Calculated properties

crystal  space group  theory  result
barium cerium manganese sulfide (Ba2CeMnS5)  Cmc2_1, #36  r²SCAN+rVV10  electron density of states mass 27 m_e; effective density of conduction states at 300 K 3.5e+21 per cm³; distance to the next conduction band of its spin 0.00 eV; hole mass 3.3 m_e; hole density of states mass 5.1 m_e; effective density of valence states at 300 K 2.9e+20 per cm³
VO2F  Cc, #9  DFT (r2SCAN)  electron density of states mass 7.6 m_e; effective density of conduction states at 300 K 5.2e+20 per cm³; distance to the next conduction band 0.09 eV; hole mass 4.3 m_e; hole density of states mass 4.8 m_e; effective density of valence states at 300 K 2.7e+20 per cm³
cesium lithium protactinium telluride (CsLiPaTe3)  P2_1/m, #11  r²SCAN+rVV10  electron density of states mass 11 m_e; effective density of conduction states at 300 K 8.9e+20 per cm³; distance to the next conduction band of its spin 0.04 eV; hole density of states mass 18 m_e; effective density of valence states at 300 K 1.9e+21 per cm³; distance to the next valence band of its spin 0.04 eV
ordered AgAlTe1.5S0.5  C2, #5  r²SCAN+rVV10  electron density of states mass 0.19 m_e; effective density of conduction states at 300 K 2e+18 per cm³; distance to the next conduction band 0.70 eV; hole mass 0.53 m_e; hole density of states mass 0.71 m_e; effective density of valence states at 300 K 1.5e+19 per cm³
CaLaAgFeO6  Pc, #7  r²SCAN+U  electron density of states mass 3.2 m_e; effective density of conduction states at 300 K 1.4e+20 per cm³; distance to the next conduction band of its spin 0.20 eV; hole mass 7.0 m_e; hole density of states mass 11 m_e; effective density of valence states at 300 K 9e+20 per cm³
HgVAsO6  P312, #149  DFT (r2SCAN)  electron density of states mass 1.4 m_e; effective density of conduction states at 300 K 4e+19 per cm³; distance to the next conduction band 0.78 eV; hole mass 1.0 m_e; hole density of states mass 1.6 m_e; effective density of valence states at 300 K 5.3e+19 per cm³
C11H17NO5  P2_1, #4  r²SCAN+rVV10  electron density of states mass 15 m_e; effective density of conduction states at 300 K 1.5e+21 per cm³; distance to the next conduction band 0.00 eV; hole mass 17 m_e; hole density of states mass 9.3 m_e; effective density of valence states at 300 K 7.2e+20 per cm³
C10H8FNO4  P-1, #2  r²SCAN+rVV10  electron density of states mass 8.0 m_e; effective density of conduction states at 300 K 5.7e+20 per cm³; distance to the next conduction band 0.02 eV; hole mass 5.1 m_e; hole density of states mass 5.8 m_e; effective density of valence states at 300 K 3.5e+20 per cm³
KPmO2  R-3m  DFT (r2SCAN)  electron density of states mass 1.5 m_e; effective density of conduction states at 300 K 4.8e+19 per cm³; distance to the next conduction band 2.27 eV; hole mass 2.5 m_e; hole density of states mass 5.3 m_e; effective density of valence states at 300 K 3.1e+20 per cm³
cesium strontium chloride (Cs6SrCl8)  R-3, #148  r²SCAN+rVV10  electron density of states mass 0.49 m_e; effective density of conduction states at 300 K 8.5e+18 per cm³; distance to the next conduction band 0.86 eV; hole mass 13 m_e; hole density of states mass 14 m_e; effective density of valence states at 300 K 1.3e+21 per cm³
cesium calcium neptunium selenide (Cs3Ca2NpSe6)  C2/m, #12  r²SCAN+rVV10  electron density of states mass 5.6 m_e; effective density of conduction states at 300 K 3.3e+20 per cm³; distance to the next conduction band of its spin 0.00 eV; hole mass 5.9 m_e; hole density of states mass 7.7 m_e; effective density of valence states at 300 K 5.3e+20 per cm³
ICl2  P1  r²SCAN+rVV10  electron density of states mass 1.6 m_e; effective density of conduction states at 300 K 5.1e+19 per cm³; distance to the next conduction band 0.46 eV; hole mass 4.7 m_e; hole density of states mass 8.9 m_e; effective density of valence states at 300 K 6.6e+20 per cm³
Cs2Rb2Sb2O5  Cm  r²SCAN+rVV10  electron density of states mass 3.4 m_e; effective density of conduction states at 300 K 1.6e+20 per cm³; distance to the next conduction band 0.09 eV; hole mass 3.9 m_e; hole density of states mass 3.7 m_e; effective density of valence states at 300 K 1.8e+20 per cm³
Bi4Nb2O11  P-1  DFT (r2SCAN)  electron density of states mass 3.3 m_e; effective density of conduction states at 300 K 1.5e+20 per cm³; distance to the next conduction band 0.39 eV; hole mass 5.3 m_e; hole density of states mass 8.4 m_e; effective density of valence states at 300 K 6.1e+20 per cm³
potassium strontium rhodium chloride (KSrRhCl6)  P-31c, #163  r²SCAN+rVV10  electron density of states mass 17 m_e; effective density of conduction states at 300 K 1.7e+21 per cm³; distance to the next conduction band 0.00 eV; hole mass 7.5 m_e; hole density of states mass 16 m_e; effective density of valence states at 300 K 1.5e+21 per cm³
Sr2MgRhO6  I4/m  DFT (r2SCAN)  electron density of states mass 1.2 m_e; effective density of conduction states at 300 K 3.4e+19 per cm³; distance to the next conduction band of its spin 0.51 eV; hole mass 4.0 m_e; hole density of states mass 7.1 m_e; effective density of valence states at 300 K 4.8e+20 per cm³
rubidium cobalt palladium chloride (Rb2CoPdCl6)  R-3m, #166  r²SCAN+U  electron density of states mass 0.73 m_e; effective density of conduction states at 300 K 1.6e+19 per cm³; distance to the next conduction band of its spin 1.33 eV; distance to the conduction bottom of the other spin 2.00 eV; hole mass 2.2 m_e; hole density of states mass 4.7 m_e
Ba6Te3SeS2  C2/m, #12  r²SCAN+rVV10  electron density of states mass 1.0 m_e; effective density of conduction states at 300 K 2.6e+19 per cm³; distance to the next conduction band 0.37 eV; hole mass 0.80 m_e; hole density of states mass 1.4 m_e; effective density of valence states at 300 K 4.1e+19 per cm³
sodium cerium protactinium sulfide (Na3Ce3PaS8)  R-3m, #166  r²SCAN+rVV10  electron density of states mass 2.1 m_e; effective density of conduction states at 300 K 7.5e+19 per cm³; distance to the next conduction band of its spin 0.02 eV; distance to the conduction bottom of the other spin 0.23 eV; hole mass 27 m_e; hole density of states mass 7.6 m_e
C7H5ONS  P2_1, #4  r²SCAN+rVV10  electron density of states mass 4.8 m_e; effective density of conduction states at 300 K 2.6e+20 per cm³; distance to the next conduction band 0.00 eV; hole mass 6.6 m_e; hole density of states mass 11 m_e; effective density of valence states at 300 K 8.8e+20 per cm³
KSc(SeO3)2  P63mc  DFT (r2SCAN)  electron density of states mass 3.2 m_e; effective density of conduction states at 300 K 1.4e+20 per cm³; distance to the next conduction band 0.00 eV; hole mass 2.9 m_e; hole density of states mass 4.1 m_e; effective density of valence states at 300 K 2.1e+20 per cm³
cesium potassium thallium fluoride (Cs2KTlF6)  C2/m, #12  DFT (r2SCAN)  electron density of states mass 0.85 m_e; effective density of conduction states at 300 K 2e+19 per cm³; distance to the next conduction band 3.76 eV; hole mass 4.2 m_e; hole density of states mass 18 m_e; effective density of valence states at 300 K 1.9e+21 per cm³
Na2NiRh2S6  C2/m  DFT (r2SCAN)  electron density of states mass 2.9 m_e; effective density of conduction states at 300 K 1.3e+20 per cm³; distance to the next conduction band 0.27 eV; hole mass 2.2 m_e; hole density of states mass 5.3 m_e; effective density of valence states at 300 K 3e+20 per cm³
Ag3O2(CO3)2  P2_1/c, #14  DFT (r2SCAN)  electron density of states mass 7.9 m_e; effective density of conduction states at 300 K 5.5e+20 per cm³; distance to the next conduction band of its spin 0.00 eV; hole mass 2.9 m_e; hole density of states mass 3.0 m_e; effective density of valence states at 300 K 1.3e+20 per cm³
C11H11BF2O3S  P-1  r²SCAN+rVV10  electron density of states mass 4.3 m_e; effective density of conduction states at 300 K 2.2e+20 per cm³; distance to the next conduction band 0.16 eV; hole mass 8.6 m_e; hole density of states mass 7.7 m_e; effective density of valence states at 300 K 5.4e+20 per cm³
calcium zirconium tungsten oxide (Ca2ZrWO6)  P2_1/c, #14  r²SCAN+U  electron density of states mass 2.9 m_e; effective density of conduction states at 300 K 1.3e+20 per cm³; distance to the next conduction band of its spin 0.04 eV; hole mass 5.3 m_e; hole density of states mass 10 m_e; effective density of valence states at 300 K 8.1e+20 per cm³
francium rubidium manganese oxide (Fr2RbMnO4)  Imm2, #44  r²SCAN+U  electron density of states mass 4.4 m_e; effective density of conduction states at 300 K 2.3e+20 per cm³; distance to the next conduction band of its spin 0.10 eV; hole mass 21 m_e; hole density of states mass 16 m_e; effective density of valence states at 300 K 1.7e+21 per cm³
BaGeTeO6  P312, #149  DFT (r2SCAN)  electron density of states mass 0.51 m_e; effective density of conduction states at 300 K 9.1e+18 per cm³; distance to the next conduction band 2.61 eV; hole mass 4.3 m_e; hole density of states mass 14 m_e; effective density of valence states at 300 K 1.4e+21 per cm³
C9H9N3O5  P-1, #2  r²SCAN+rVV10  electron density of states mass 6.0 m_e; effective density of conduction states at 300 K 3.7e+20 per cm³; distance to the next conduction band 0.00 eV; hole mass 40 m_e; hole density of states mass 16 m_e; effective density of valence states at 300 K 1.7e+21 per cm³
GaSi2HS  R3m, #160  r²SCAN+rVV10  electron density of states mass 0.26 m_e; effective density of conduction states at 300 K 3.2e+18 per cm³; distance to the next conduction band 1.99 eV; hole mass 0.48 m_e; hole density of states mass 2.1 m_e; effective density of valence states at 300 K 7.5e+19 per cm³
Cu2NiTi3(PO4)6  P1, #1  r²SCAN+U  electron density of states mass 5.7 m_e; effective density of conduction states at 300 K 3.4e+20 per cm³; distance to the next conduction band of its spin 0.31 eV; distance to the conduction bottom of the other spin 1.94 eV; hole mass 12 m_e; hole density of states mass 5.3 m_e
Ba3OSeS  P2_1/m, #11  r²SCAN+rVV10  electron density of states mass 0.74 m_e; effective density of conduction states at 300 K 1.6e+19 per cm³; distance to the next conduction band 0.50 eV; hole mass 1.3 m_e; hole density of states mass 3.0 m_e; effective density of valence states at 300 K 1.3e+20 per cm³